Computed values

compound & symmetry & functional & result \\
\hline
Ti$_3$Ru & Immm, No. 71 & r2SCAN & volume of the unit cell 125.4 Å³; number of formula units Z 2 \\
Ba$_4$MgAgSn$_4$ & Cm, No. 8 & r2SCAN & unit cell volume 697.1 Å³; number of formula units Z 2 \\
Cr3WSb8 & P422 & optPBE-vdW & unit cell volume 257.2 Å³; number of formula units Z 1; volume per atom 21.43 Å³ \\
HfTi$_3$O$_8$ & C222, No. 21 & PBEsol & cell volume V 287.0 Å³; number of formula units Z 2; volume per atom 11.96 Å³ \\
TaTi$_2$C$_3$ & P$\bar{3}$m1, No. 164 & PBEsol & unit-cell volume 61.63 Å³; number of atoms in the cell 6 \\
HfSiC$_2$ & R3m, No. 160 & PBE & unit cell volume (hexagonal axes) 160.4 Å³; number of formula units Z 3 \\
C$_{10}$H$_9$O$_3$N$_2$Cl·H$_2$O & P1, No. 1 & r2SCAN+rVV10 & unit cell volume (Z = 1) 262.6 Å³; volume per atom 9.380 Å³ \\
AgScP$_2$Se$_6$ & P$\bar{3}$1c, No. 163 & r2SCAN+rVV10 & cell volume V 485.8 Å³; number of formula units Z 2 \\
boron orthophosphate & I222, No. 23 & PBE+D3(BJ) & unit-cell volume (Z = 2) 140.3 Å³ \\
TiTaAu & P4/nmm, No. 129 & r2SCAN & unit cell volume (6 atoms) 103.3 Å³ \\
3C-carborundum & F$\bar{4}$3m, No. 216 & rVV10 & unit cell volume 84.85 Å³; number of atoms in the cell 8 \\
rutile-type iridium dioxide & - & PET-MAD-S 1.6 (machine-learned potential) & unit cell volume (6 atoms) 63.86 Å³ \\
Li3H3I2ClBr3 & Cm & r2SCAN & volume of the conventional unit cell (24 atoms) 621.5 Å³ \\
Pd$_3$Au$_3$Sn$_2$ & R3m, No. 160 & PBE & unit cell volume (hexagonal axes, Z = 3) 434.6 Å³; volume per atom 18.11 Å³ \\
Fr$_5$Co$_2$O$_7$ & Cmm2, No. 35 & r2SCAN+U & unit cell volume 783.2 Å³; number of formula units Z 2 \\
ScSb$_3$Se$_4$S$_2$ & Pm, No. 6 & PET-OMat-S+D3(BJ) (machine-learned potential) & cell volume V (Z = 1) 250.5 Å³ \\
monoclinic Hg₃STeSe & Cc & LDA & cell volume 688.6 Å³; number of atoms in the cell 24 \\
Heusler ScPd2Sn & Fm-3m & r2SCAN & unit cell volume (16 atoms) 280.0 Å³ \\
Mg4CuAl & I422 & HSE12 & conventional cell volume 236.2 Å³; number of formula units Z 2 \\
mercuric sulfide & Pnma, No. 62 & PET-OMat-S+D3(BJ) (machine-learned potential) & unit cell volume (8 atoms) 195.1 Å³; volume per atom 24.39 Å³ \\
CaMg$_5$N$_2$Bi$_2$ & I4/mmm, No. 139 & r2SCAN & cell volume (Z = 2) 359.2 Å³ \\
KCu$_3$S$_2$ & C2/m, No. 12 & PBEsol & unit cell volume (24 atoms) 412.3 Å³ \\
VPd$_5$ & Cmmm, No. 65 & PET-OMat-S (machine-learned potential) & unit-cell volume (12 atoms) 178.5 Å³; volume per atom 14.87 Å³ \\
W$_3$CP$_2$ & R32, No. 155 & BLYP & volume of the conventional unit cell (hexagonal axes, Z = 3) 250.4 Å³ \\